Computed values

compound	space group	theory	minimum plasma frequency over all directions [eV]	maximum directional plasma frequency ωp,max [eV]	ωp,a [eV]	ωp,b [eV]	c-axis plasma frequency [eV]	√⟨v_F²⟩ [10⁵ m/s]
tantalum vanadium tungsten silicide (TaV2W2Si10)	I4/mmm	r2SCAN	1.77	4.07	4.07	4.07	1.77	4.97